Simulation summary

K4SiGeAs4 (I222, orthorhombic) by rev-vdW-DF2 → cell volume V 610.6 Å³, number of formula units Z 2
ZrSSe (Pnma, orthorhombic) by SevenNet-l3i5 (machine-learned potential) → cell volume V (12 atoms) 265.1 Å³, volume per atom 22.10 Å³
Cs5Hg19 (I4/m) by r²SCAN+rVV10 → cell volume V (48 atoms) 1512 Å³
Ba2Cu2PAs (Amm2) by PET-MAD-S 1.6 (machine-learned potential) → cell volume V 290.6 Å³, number of formula units Z 2